Simulation summary

hexagonal SnVS2 (space group P-6m2, hexagonal) by r2SCAN+rVV10 => net spin moment 0.00 μB per atom
CsTl(NO3)2 (space group Pmm2) by DFT-r2SCAN (remark: without LO-TO splitting) => highest optical phonon frequency at Γ 1395 1/cm
GaAlNAs (space group P3m1), neutral Ga vacancy, 36-atom cell, from the pure elements by DFT (LDA) (remark: doubtful: it includes the strain energy of another functional's geometry) => formation energy E_f 1.20 eV
rhombohedral ScHfN2 (space group R-3m, rhombohedral), wavelength: 633, thickness: 10 by DFT-PBEsol => minimum plasma frequency over polarization directions 6.79 eV, ωp,mid/ωp,max (principal values) 1, spectral width of the transparent region above the lowest plasmon frequency 0.23 eV, reflectance at 633 nm 87 %, localised surface plasmon Q factor (−ε1/ε2) for 633 nm light 5.49, CIELAB L* 76
rhombohedral CsTlO2 (space group R-3m, rhombohedral) by an optimally tuned hybrid (PBE-based, with a spin-orbit correction) => computed Eg^dir − Eg (optimally tuned hybrid) 0.13 eV
Li3Ti8O16 (space group P-4m2), neutral N interstitial, 27-atom cell, from the pure elements by DFT-PBEsol => formation energy E_f 2.48 eV
hexagonal MoNiP(11-21) (space group P-62m, hexagonal) by PET-MAD, on a structure that it relaxed and DFT didn't => C adsorption energy from a machine-learned potential (structure relaxed with the same potential) 1.37 eV, O adsorption energy from a machine-learned potential (structure relaxed with the same potential) -1.38 eV, MLIP adsorption energy difference (C minus O) at MLIP-optimized geometries 2.75 eV
monoclinic Si2CGe (space group Pm, monoclinic), neutral germanium monovacancy (VGe) (site 1 of 2), calculated in a cell of 32 atoms by GFN1-xTB (tight binding) => electronic DOS in a window of about ±0.4 eV centered on the Fermi energy 0.226 states/eV per atom